* BaAgCuCl5 in C2/c, No. 15: r²SCAN+rVV10 nearest neighbours (Cu–Cl) 2.26 Å, nearest neighbours (Ag–Cl) 2.45 Å, nearest neighbours (Ba–Cl) 3.11 Å
* CmAlH6 in R-3m, No. 166: r²SCAN nearest neighbours (Al–H) 1.72 Å, nearest neighbours (Cm–H) 2.34 Å
* Rb3AlSb2 in Ibam, No. 72: r²SCAN+rVV10 nearest neighbours (Al–Sb) 2.76 Å, nearest neighbours (Rb–Sb) 3.57 Å
* Cs2KCmCl6 in Fm-3m, No. 225: r²SCAN+rVV10 nearest neighbours (Cm–Cl) 2.68 Å, nearest neighbours (K–Cl) 2.92 Å, nearest neighbours (Cs–Cl) 3.96 Å
* Bi2GaO5 in C2/c: r²SCAN nearest neighbours (Ga–O) 1.83 Å, nearest neighbours (Bi–O) 2.15 Å
* ferroelectric LiTaO3: r²SCAN nearest neighbours (Ta–O) 1.91 Å, nearest neighbours (Li–O) 2.04 Å
* Li6Fe2O7 in P-1: r²SCAN+U nearest neighbours (Fe–O) 1.80 Å, nearest neighbours (Li–O) 1.92 Å
* Ba2MgRh in R3m, No. 160: r²SCAN+rVV10 nearest neighbours (Mg–Rh) 2.65 Å, nearest neighbours (Ba–Rh) 3.41 Å, nearest neighbours (Ba–Mg) 3.42 Å
* Pd5AuIn2 in Pbam: r²SCAN nearest neighbours (Pd–In) 2.78 Å, nearest neighbours (Pd–Au) 2.80 Å
* Mg3SnTe4 in I-42m, No. 121: r²SCAN+rVV10 nearest neighbours (Mg–Te) 2.78 Å, nearest neighbours (Sn–Te) 3.08 Å
* W2Co21B6 in Fm-3m, No. 225: r²SCAN nearest neighbours (Co–B) 2.06 Å, nearest neighbours (Co–Co) 2.32 Å, nearest neighbours (W–Co) 2.38 Å
* fluorite-type CoSi2 in Fm-3m: r²SCAN nearest neighbours (Co–Si) 2.30 Å